Simulation summary

Compound, Symmetry, System, Functional, Remark, Result
Pt1 S1 Se1, "P3m1, #156", valence-band holes, r2SCAN with spin–orbit coupling, "The undoped crystal's own electrons and holes change the coefficient by 10 μV/K or more up to 10¹⁸ per cm³ at 300 K, up to 10¹⁹ at 600 K and up to 10²⁰ at 900 K, and the second set's often at heavier doping and lower temperature too. Those values, of which some even have their sign reversed, hang on the gap, and on giving electrons and holes the same relaxation time. r2SCAN usually makes a gap too narrow. HSE06 gives these bands a gap of 0.58 eV", absolute Seebeck coefficient S(T = 600 K) at doping level N = 1e+18 cm⁻³ -120 μV/K; absolute Seebeck coefficient S(T = 600 K) at doping level N = 1e+19 cm⁻³ 97 μV/K; absolute Seebeck coefficient S(T = 600 K) at doping level N = 1e+20 cm⁻³ 233 μV/K; absolute Seebeck coefficient S(T = 600 K) at doping level N = 1e+21 cm⁻³ 86 μV/K
K2UGeO6, P42/m, electrons, HSE06 with spin–orbit coupling, "The electrons are so heavy that they may hop rather than move in bands, which the calculation assumes", absolute Seebeck coefficient S(T = 600 K) at doping level N = 1e+18 cm⁻³ -820 μV/K; absolute Seebeck coefficient S(T = 600 K) at doping level N = 1e+19 cm⁻³ -622 μV/K; absolute Seebeck coefficient S(T = 600 K) at doping level N = 1e+20 cm⁻³ -423 μV/K; absolute Seebeck coefficient S(T = 600 K) at doping level N = 1e+21 cm⁻³ -222 μV/K
B2 Ba1 O8 Si2, "Pnma, #62", electron transport, r2SCAN with spin–orbit coupling, -, absolute Seebeck coefficient S(T = 600 K) at doping level N = 1e+18 cm⁻³ -501 μV/K; absolute Seebeck coefficient S(T = 600 K) at doping level N = 1e+19 cm⁻³ -306 μV/K; absolute Seebeck coefficient S(T = 600 K) at doping level N = 1e+20 cm⁻³ -130 μV/K
Sr2VN3, Cmce, electrons, HSE06 with spin–orbit coupling, -, absolute Seebeck coefficient S(T = 600 K) at doping level N = 1e+18 cm⁻³ -593 μV/K; absolute Seebeck coefficient S(T = 600 K) at doping level N = 1e+19 cm⁻³ -396 μV/K; absolute Seebeck coefficient S(T = 600 K) at doping level N = 1e+20 cm⁻³ -208 μV/K; absolute Seebeck coefficient S(T = 600 K) at doping level N = 1e+21 cm⁻³ -67 μV/K
Ba1 O5 Y2 Zn1, "Pnma, #62", electron transport, HSE06 with spin–orbit coupling, -, absolute Seebeck coefficient S(T = 600 K) at doping level N = 1e+18 cm⁻³ -631 μV/K; absolute Seebeck coefficient S(T = 600 K) at doping level N = 1e+19 cm⁻³ -434 μV/K; absolute Seebeck coefficient S(T = 600 K) at doping level N = 1e+20 cm⁻³ -243 μV/K; absolute Seebeck coefficient S(T = 600 K) at doping level N = 1e+21 cm⁻³ -75 μV/K
F5 N2 Sb1, "Immm, #71", electron transport, r2SCAN with spin–orbit coupling, -, absolute Seebeck coefficient S(T = 600 K) at doping level N = 1e+18 cm⁻³ -636 μV/K; absolute Seebeck coefficient S(T = 600 K) at doping level N = 1e+19 cm⁻³ -438 μV/K; absolute Seebeck coefficient S(T = 600 K) at doping level N = 1e+20 cm⁻³ -246 μV/K; absolute Seebeck coefficient S(T = 600 K) at doping level N = 1e+21 cm⁻³ -94 μV/K
C6H3CsN2O6, P-1, holes, HSE06 with spin–orbit coupling, "The holes are so heavy that they may hop rather than move in bands, which the calculation assumes", absolute Seebeck coefficient S(T = 600 K) at doping level N = 1e+18 cm⁻³ 727 μV/K; absolute Seebeck coefficient S(T = 600 K) at doping level N = 1e+19 cm⁻³ 529 μV/K; absolute Seebeck coefficient S(T = 600 K) at doping level N = 1e+20 cm⁻³ 330 μV/K; absolute Seebeck coefficient S(T = 600 K) at doping level N = 1e+21 cm⁻³ 126 μV/K
Cd1 Hg1 Se2, "Cm, #8", electron transport, HSE06 with spin–orbit coupling, -, absolute Seebeck coefficient S(T = 600 K) at doping level N = 1e+18 cm⁻³ -234 μV/K; absolute Seebeck coefficient S(T = 600 K) at doping level N = 1e+19 cm⁻³ -92 μV/K
Al2 Se6 Zn3, "R3, #146", electron transport, r2SCAN with spin–orbit coupling, -, absolute Seebeck coefficient S(T = 600 K) at doping level N = 1e+18 cm⁻³ -362 μV/K; absolute Seebeck coefficient S(T = 600 K) at doping level N = 1e+19 cm⁻³ -177 μV/K; absolute Seebeck coefficient S(T = 600 K) at doping level N = 1e+20 cm⁻³ -58 μV/K
Mg1 S4 Zn3, "I-42m, #121", valence-band holes, r2SCAN with spin–orbit coupling, -, absolute Seebeck coefficient S(T = 600 K) at doping level N = 1e+18 cm⁻³ 710 μV/K; absolute Seebeck coefficient S(T = 600 K) at doping level N = 1e+19 cm⁻³ 512 μV/K; absolute Seebeck coefficient S(T = 600 K) at doping level N = 1e+20 cm⁻³ 316 μV/K; absolute Seebeck coefficient S(T = 600 K) at doping level N = 1e+21 cm⁻³ 139 μV/K
La₄Ga₂O₉ cuspidine, -, valence-band holes, HSE06, "The holes are so heavy that they may hop rather than move in bands, which the calculation assumes", absolute Seebeck coefficient S(T = 600 K) at doping level N = 1e+18 cm⁻³ 817 μV/K; absolute Seebeck coefficient S(T = 600 K) at doping level N = 1e+19 cm⁻³ 619 μV/K; absolute Seebeck coefficient S(T = 600 K) at doping level N = 1e+20 cm⁻³ 421 μV/K; absolute Seebeck coefficient S(T = 600 K) at doping level N = 1e+21 cm⁻³ 223 μV/K
Nd2O2(CN2), P-3m1, holes, r2SCAN with spin–orbit coupling, -, absolute Seebeck coefficient S(T = 600 K) at doping level N = 1e+18 cm⁻³ 820 μV/K; absolute Seebeck coefficient S(T = 600 K) at doping level N = 1e+19 cm⁻³ 621 μV/K; absolute Seebeck coefficient S(T = 600 K) at doping level N = 1e+20 cm⁻³ 423 μV/K; absolute Seebeck coefficient S(T = 600 K) at doping level N = 1e+21 cm⁻³ 230 μV/K
Ba1 Bi1 I1 O2, "Cmcm, #63", valence-band holes, r2SCAN with spin–orbit coupling, -, absolute Seebeck coefficient S(T = 600 K) at doping level N = 1e+18 cm⁻³ 726 μV/K; absolute Seebeck coefficient S(T = 600 K) at doping level N = 1e+19 cm⁻³ 528 μV/K; absolute Seebeck coefficient S(T = 600 K) at doping level N = 1e+20 cm⁻³ 330 μV/K; absolute Seebeck coefficient S(T = 600 K) at doping level N = 1e+21 cm⁻³ 143 μV/K
Be3 K4 O5, "C2/c, #15", valence-band holes, HSE06 with spin–orbit coupling, "The holes are so heavy that they may hop rather than move in bands, which the calculation assumes", absolute Seebeck coefficient S(T = 600 K) at doping level N = 1e+18 cm⁻³ 842 μV/K; absolute Seebeck coefficient S(T = 600 K) at doping level N = 1e+19 cm⁻³ 644 μV/K; absolute Seebeck coefficient S(T = 600 K) at doping level N = 1e+20 cm⁻³ 446 μV/K; absolute Seebeck coefficient S(T = 600 K) at doping level N = 1e+21 cm⁻³ 250 μV/K
Mo3Al8, C2/m, holes, r2SCAN with spin–orbit coupling, "The undoped crystal's own electrons and holes change the coefficient by 10 μV/K or more up to 10²⁰ per cm³ at 300 K, up to 10²¹ at 600 K and up to 10²¹ at 900 K, and the second set's often at heavier doping and lower temperature too. Those values, of which some even have their sign reversed, hang on the overlap, and on giving electrons and holes the same relaxation time. HSE06 gives these bands a gap of 0.18 eV", absolute Seebeck coefficient S(T = 600 K) at doping level N = 1e+18 cm⁻³ -44 μV/K; absolute Seebeck coefficient S(T = 600 K) at doping level N = 1e+19 cm⁻³ -41 μV/K; absolute Seebeck coefficient S(T = 600 K) at doping level N = 1e+20 cm⁻³ -6 μV/K; absolute Seebeck coefficient S(T = 600 K) at doping level N = 1e+21 cm⁻³ 95 μV/K
mercury thioindate thiospinel, -, valence-band holes, r2SCAN with spin–orbit coupling, "The undoped crystal's own electrons and holes change the coefficient by 10 μV/K or more up to 10¹⁹ per cm³ at 900 K, and the second set's often at heavier doping and lower temperature too. Those values hang on the gap, and on giving electrons and holes the same relaxation time. r2SCAN usually makes a gap too narrow. HSE06 gives these bands a gap of 1.42 eV", absolute Seebeck coefficient S(T = 600 K) at doping level N = 1e+18 cm⁻³ 773 μV/K; absolute Seebeck coefficient S(T = 600 K) at doping level N = 1e+19 cm⁻³ 576 μV/K; absolute Seebeck coefficient S(T = 600 K) at doping level N = 1e+20 cm⁻³ 378 μV/K; absolute Seebeck coefficient S(T = 600 K) at doping level N = 1e+21 cm⁻³ 180 μV/K
InP₃O₉ (indium metaphosphate), "Cc, #9", electron transport, r2SCAN with spin–orbit coupling, -, absolute Seebeck coefficient S(T = 600 K) at doping level N = 1e+18 cm⁻³ -516 μV/K; absolute Seebeck coefficient S(T = 600 K) at doping level N = 1e+19 cm⁻³ -320 μV/K; absolute Seebeck coefficient S(T = 600 K) at doping level N = 1e+20 cm⁻³ -141 μV/K
As4 Hg1 In4 Se1, "R3m, #160", electron transport, HSE06 with spin–orbit coupling, -, absolute Seebeck coefficient S(T = 600 K) at doping level N = 1e+18 cm⁻³ -151 μV/K; absolute Seebeck coefficient S(T = 600 K) at doping level N = 1e+19 cm⁻³ -66 μV/K
AgGaTeSe, I212121, electrons, HSE06 with spin–orbit coupling, -, absolute Seebeck coefficient S(T = 600 K) at doping level N = 1e+18 cm⁻³ -308 μV/K; absolute Seebeck coefficient S(T = 600 K) at doping level N = 1e+19 cm⁻³ -136 μV/K; absolute Seebeck coefficient S(T = 600 K) at doping level N = 1e+20 cm⁻³ -45 μV/K
Cd1 Se4 Zn3, "P-43m, #215", electron transport, HSE06 with spin–orbit coupling, -, absolute Seebeck coefficient S(T = 600 K) at doping level N = 1e+18 cm⁻³ -324 μV/K; absolute Seebeck coefficient S(T = 600 K) at doping level N = 1e+19 cm⁻³ -146 μV/K; absolute Seebeck coefficient S(T = 600 K) at doping level N = 1e+20 cm⁻³ -44 μV/K
Be2 Mg1 N2, "P-3m1, #164", valence-band holes, HSE06 with spin–orbit coupling, -, absolute Seebeck coefficient S(T = 600 K) at doping level N = 1e+18 cm⁻³ 688 μV/K; absolute Seebeck coefficient S(T = 600 K) at doping level N = 1e+19 cm⁻³ 490 μV/K; absolute Seebeck coefficient S(T = 600 K) at doping level N = 1e+20 cm⁻³ 294 μV/K; absolute Seebeck coefficient S(T = 600 K) at doping level N = 1e+21 cm⁻³ 123 μV/K
Ba3CaNb2O9, P-3m1, electrons, HSE06 with spin–orbit coupling, -, absolute Seebeck coefficient S(T = 600 K) at doping level N = 1e+18 cm⁻³ -703 μV/K; absolute Seebeck coefficient S(T = 600 K) at doping level N = 1e+19 cm⁻³ -506 μV/K; absolute Seebeck coefficient S(T = 600 K) at doping level N = 1e+20 cm⁻³ -317 μV/K; absolute Seebeck coefficient S(T = 600 K) at doping level N = 1e+21 cm⁻³ -148 μV/K
SeS₂ (selenium disulphide), "C2, #5", electron transport, r2SCAN with spin–orbit coupling, -, absolute Seebeck coefficient S(T = 600 K) at doping level N = 1e+18 cm⁻³ -680 μV/K; absolute Seebeck coefficient S(T = 600 K) at doping level N = 1e+19 cm⁻³ -483 μV/K; absolute Seebeck coefficient S(T = 600 K) at doping level N = 1e+20 cm⁻³ -297 μV/K; absolute Seebeck coefficient S(T = 600 K) at doping level N = 1e+21 cm⁻³ -149 μV/K
C₁₁H₉CuIN₃O, "P-1, #2", electron transport, HSE06 with spin–orbit coupling, -, absolute Seebeck coefficient S(T = 600 K) at doping level N = 1e+18 cm⁻³ -700 μV/K; absolute Seebeck coefficient S(T = 600 K) at doping level N = 1e+19 cm⁻³ -501 μV/K; absolute Seebeck coefficient S(T = 600 K) at doping level N = 1e+20 cm⁻³ -303 μV/K; absolute Seebeck coefficient S(T = 600 K) at doping level N = 1e+21 cm⁻³ -103 μV/K
rhombohedral boron nitride, -, valence-band holes, r2SCAN with spin–orbit coupling, -, absolute Seebeck coefficient S(T = 600 K) at doping level N = 1e+18 cm⁻³ 761 μV/K; absolute Seebeck coefficient S(T = 600 K) at doping level N = 1e+19 cm⁻³ 562 μV/K; absolute Seebeck coefficient S(T = 600 K) at doping level N = 1e+20 cm⁻³ 364 μV/K; absolute Seebeck coefficient S(T = 600 K) at doping level N = 1e+21 cm⁻³ 168 μV/K
tetragonal potassium azide, "I4/mcm, #140", electron transport, r2SCAN with spin–orbit coupling, -, absolute Seebeck coefficient S(T = 600 K) at doping level N = 1e+18 cm⁻³ -642 μV/K; absolute Seebeck coefficient S(T = 600 K) at doping level N = 1e+19 cm⁻³ -444 μV/K; absolute Seebeck coefficient S(T = 600 K) at doping level N = 1e+20 cm⁻³ -257 μV/K; absolute Seebeck coefficient S(T = 600 K) at doping level N = 1e+21 cm⁻³ -121 μV/K
Sb8Se3S9, P-1, electrons, HSE06, -, absolute Seebeck coefficient S(T = 600 K) at doping level N = 1e+18 cm⁻³ -592 μV/K; absolute Seebeck coefficient S(T = 600 K) at doping level N = 1e+19 cm⁻³ -394 μV/K; absolute Seebeck coefficient S(T = 600 K) at doping level N = 1e+20 cm⁻³ -198 μV/K; absolute Seebeck coefficient S(T = 600 K) at doping level N = 1e+21 cm⁻³ -36 μV/K
Ag1 Al1 F6 Mg1, "P-31c, #163", electron transport, r2SCAN with spin–orbit coupling, -, absolute Seebeck coefficient S(T = 600 K) at doping level N = 1e+18 cm⁻³ -515 μV/K; absolute Seebeck coefficient S(T = 600 K) at doping level N = 1e+19 cm⁻³ -319 μV/K; absolute Seebeck coefficient S(T = 600 K) at doping level N = 1e+20 cm⁻³ -143 μV/K
r-BS, R-3m, electrons, r2SCAN with spin–orbit coupling, -, absolute Seebeck coefficient S(T = 600 K) at doping level N = 1e+18 cm⁻³ -729 μV/K; absolute Seebeck coefficient S(T = 600 K) at doping level N = 1e+19 cm⁻³ -531 μV/K; absolute Seebeck coefficient S(T = 600 K) at doping level N = 1e+20 cm⁻³ -334 μV/K; absolute Seebeck coefficient S(T = 600 K) at doping level N = 1e+21 cm⁻³ -144 μV/K
SrNb₂O₆ (strontium metaniobate), "C2/m, #12", electron transport, HSE06 with spin–orbit coupling, -, absolute Seebeck coefficient S(T = 600 K) at doping level N = 1e+18 cm⁻³ -656 μV/K; absolute Seebeck coefficient S(T = 600 K) at doping level N = 1e+19 cm⁻³ -459 μV/K; absolute Seebeck coefficient S(T = 600 K) at doping level N = 1e+20 cm⁻³ -266 μV/K; absolute Seebeck coefficient S(T = 600 K) at doping level N = 1e+21 cm⁻³ -113 μV/K
B5 Cu3 Pt9, "P-62m, #189", electron transport, HSE06 with spin–orbit coupling, -, absolute Seebeck coefficient S(T = 600 K) at doping level N = 1e+18 cm⁻³ -19 μV/K; absolute Seebeck coefficient S(T = 600 K) at doping level N = 1e+19 cm⁻³ -19 μV/K; absolute Seebeck coefficient S(T = 600 K) at doping level N = 1e+20 cm⁻³ -19 μV/K; absolute Seebeck coefficient S(T = 600 K) at doping level N = 1e+21 cm⁻³ -16 μV/K
Ba3 O7 Sr4, "Immm, #71", electron transport, r2SCAN with spin–orbit coupling, -, absolute Seebeck coefficient S(T = 600 K) at doping level N = 1e+18 cm⁻³ -600 μV/K; absolute Seebeck coefficient S(T = 600 K) at doping level N = 1e+19 cm⁻³ -402 μV/K; absolute Seebeck coefficient S(T = 600 K) at doping level N = 1e+20 cm⁻³ -210 μV/K; absolute Seebeck coefficient S(T = 600 K) at doping level N = 1e+21 cm⁻³ -68 μV/K